Hg$_3$BeTe$_2$Cl$_4$ [Cm, monoclinic], without spin polarization; r²SCAN+rVV10; theoretical band gap: 2.7 eV
ScZnSi [Pnma, orthorhombic]; DFT-r2SCAN; density: 4.65 g/cm³; energy above competing phases: 4 meV/atom; cohesive energy: 3.98 eV/atom; states at Fermi level: 0.56 per eV per atom